Simulation summary

crystal & symmetry & method & absolute difference between majority- and minority-spin VBM energies [eV] & energy separation between the spin-up and spin-down conduction band minima [eV] \\
\hline
Rb2KCrF6 & I4/m & r2SCAN+U & 2.34 & 0.86 \\
VSb3(PO4)6 & P1 & r2SCAN+U & 2.17 & 0.00 \\
Gd1 P2 Se6 Tl1 & P21, monoclinic & r2SCAN+rVV10 & 0.01 & 0.07 \\
Ce1 K3 O8 P2 & P21/m, monoclinic & r2SCAN+U & 2.27 & 0.83 \\
C18H32CuN2O8P2 & P-1, triclinic & r2SCAN+rVV10 & 0.16 & 0.20 \\
NiPdPuO6 & P-31c & r2SCAN+U & 0.56 & 0.43 \\
Fe3 Nb1 O14 Si2 Sr3 & P321, trigonal & r2SCAN+U & 0.27 & 0.12 \\
K2YbMoO4(PO4) & Ibca & DFT-r2SCAN & 0.25 & 3.05 \\